With PBEsol+SOC, we obtain for tetragonal europium iridium silicide (EuIr<sub>2</sub>Si<sub>2</sub>) [I4/mmm, #139] a net magnetic moment of 6.67 μB per formula unit.

With DFT (r2SCAN), we obtain for monoclinic radium indium oxide (Ra<sub>8</sub>In<sub>8</sub>O<sub>19</sub>) [Cm, #8] a net moment of 0.00 μB per formula unit.

Calculations on orthorhombic thallium copper neptunium sulfide (TlCuNpS<sub>3</sub>) [Cmcm, #63] with DFT (r2SCAN) yield a net magnetic moment per formula unit of 3.0 μB.

Calculations on tetragonal intermetallic FeCoNi [I4mm, #107] with DFT (PBEsol) yield a magnetic moment of 4.79 μB per formula unit.

Calculations on rhombohedral cobalt tin fluoride (CoSnF<sub>6</sub>) [R-3, #148] with DFT (r2SCAN) (remark: other calculations of this phase find no net moment) yield a magnetic moment per formula unit of 3.00 μB.

With DFT (PBEsol), we obtain for cubic barium bismuth platinum oxide (Ba<sub>2</sub>BiPtO<sub>6</sub>) [Fm-3m, #225] a net moment of 0.00 μB/formula unit.

Calculations on trigonal manganese vanadium fluoride (Mn<sub>2</sub>VF<sub>6</sub>) [P-31m, #162] with DFT (PBE) yield a net magnetic moment of 7.00 μB/formula unit.

Calculations on rhombohedral KNaNbO<sub>6</sub>Ta [R-3, #148] with DFT (r2SCAN) yield a magnetic moment of 0.00 μB per formula unit.

Calculations on rhombohedral chromium molybdenum nitride (CrMoN<sub>2</sub>) [R-3m, #166] with DFT (PBEsol) (remark: not the ground state) yield a magnetic moment per formula unit of 2.64 μB.

With DFT (r2SCAN), we obtain for Co3Pd5 [P4/mmm] a net moment per formula unit of 7.78 μB.

Calculations on rhombohedral rubidium scandium chromium oxide (Rb<sub>3</sub>Sc<sub>2</sub>CrO<sub>6</sub>) [R-3m, #166] with DFT (PBEsol) (remark: the magnetic order is undecided) yield a net moment of 3.0 μB per formula unit.

With r²SCAN+rVV10, we obtain for orthorhombic chromium telluride (CrTe<sub>2</sub>) [Cmcm, #63] a net moment of 0.00 μB per formula unit.

With DFT (PBE), we obtain for Lu2MnFe3 [P3m1] a magnetic moment of 0.00 μB/formula unit.

Calculations on tetragonal Cl<sub>2</sub>I<sub>2</sub>MgTl<sub>2</sub> [I4/mmm, #139] with r²SCAN+rVV10 yield a net moment of 0.00 μB/formula unit.

With DFT (PBEsol), we obtain for orthorhombic lithium iron nitride (Li<sub>3</sub>FeN<sub>2</sub>) [Ibam, #72] (remark: other calculations of this phase find no net moment) a net moment of 0.73 μB/formula unit.

With DFT (r2SCAN), we obtain for rhombohedral intermetallic W<sub>7</sub>Ni<sub>6</sub> [R-3m, #166] a magnetic moment of 0.00 μB/formula unit.

With hybrid DFT (HSE06), we obtain for monoclinic strontium cobalt gallium oxide (Sr<sub>2</sub>CoGa<sub>2</sub>O<sub>6</sub>) [C2/m, #12] (remark: another spin order may be lower) a magnetic moment per formula unit of 3.00 μB.

Calculations on orthorhombic holmium nickel silicide (Ho<sub>3</sub>Ni<sub>2</sub>Si<sub>3</sub>) [Cmcm, #63] with DFT (r2SCAN) (remark: 4f moments left out) yield a total spin moment of 0.00 μB/formula unit.

With PBE+U, we obtain for orthorhombic strontium lanthanum iron oxide (Sr<sub>2</sub>LaFe<sub>4</sub>O<sub>8</sub>) [Cmmm, #65] (remark: another spin order may be lower) a net moment per formula unit of 1.01 μB.

Calculations on monoclinic OSn<sub>2</sub>Te [P2<sub>1</sub>/m, #11] with r²SCAN+rVV10 yield a net moment of 0.00 μB per formula unit.

With PBEsol+SOC, we obtain for tetragonal vanadium niobium oxide (VNbO<sub>4</sub>) [P-4m2, #115] (remark: another spin order may be lower) a total spin moment of 1.97 μB per formula unit.

With r²SCAN+rVV10, we obtain for monoclinic Rb<sub>2</sub>S<sub>4</sub>Se [C2, #5] a magnetic moment per formula unit of 0.00 μB.

Calculations on CoV2S6 [C2/m] with rev-vdW-DF2 (remark: other calculations of this phase find no net moment) yield a net moment per formula unit of 0.90 μB.

Calculations on trigonal tantalum chromium carbide (Ta<sub>2</sub>CrC<sub>3</sub>) [P-3m1, #164] with DFT (PBEsol) (remark: another spin order may be lower) yield a total spin moment of 1.72 μB/formula unit.